Calculated properties

compound, space group, functional, remark, result
amorphous Zr50Mo38N12, -, r2SCAN meta-GGA, a learned potential made the glass; some cells are partly ordered, phonon contribution to the entropy at 300 K 3.92 k_B per atom; zero point energy E_ZP 35.3 meV atom⁻¹
PmPd7As2, Fm-3m, "a learned potential, quasi-harmonic to first order, at constant pressure, on a structure that the potential relaxed and DFT didn't", -, heat capacity at constant pressure at 300 K by a learned potential 249 J/(mol K)
Fe3Pt13, Amm2, r2SCAN meta-GGA, -, energy above the ground-state hull 96 meV atom⁻¹; cohesive energy 5.64 eV per atom; density of states at the Fermi level 0.78 per eV per atom; unenhanced Sommerfeld coefficient γ 29.4 mJ/(mol K²); ρ 18.8 g/cm3; formation enthalpy with spin-orbit coupling -0.132 eV per atom
K2TlCu2Cl7, I4/mmm, r2SCAN+rVV10, -, energy above the ground-state hull 15 meV atom⁻¹; cohesive energy 3.18 eV per atom; density of states at the Fermi level 0.21 per eV per atom; unenhanced Sommerfeld coefficient γ 6.0 mJ/(mol K²); ρ 3.87 g/cm3; formation enthalpy with spin-orbit coupling -1.360 eV per atom
Ba12CaAu6, Im-3, r2SCAN meta-GGA, -, energy above the ground-state hull 36 meV atom⁻¹; cohesive energy 2.98 eV per atom; density of states at the Fermi level 0.92 per eV per atom; unenhanced Sommerfeld coefficient γ 41.0 mJ/(mol K²); ρ 5.46 g/cm3; formation enthalpy with spin-orbit coupling -0.507 eV per atom
thortveitite-type indium pyrosilicate (In2Si2O7), -, r2SCAN meta-GGA, -, vib. entropy (50 K) 10 J/(mol K); vib. entropy (100 K) 44 J/(mol K); vib. entropy (200 K) 118 J/(mol K); vib. entropy (298 K) 184 J/(mol K); vib. entropy (600 K) 334 J/(mol K); vib. entropy (1000 K) 464 J/(mol K)
Sc2MoMn5B2, P4/mbm, r2SCAN meta-GGA, -, energy above the ground-state hull 112 meV atom⁻¹; cohesive energy 4.44 eV per atom; density of states at the Fermi level 0.52 per eV per atom; unenhanced Sommerfeld coefficient γ 12.3 mJ/(mol K²); ρ 6.16 g/cm3
AuPdSn, P4/nmm, PBEsol+DMFT, -, γ_el 3.048 mJ/(mol K²)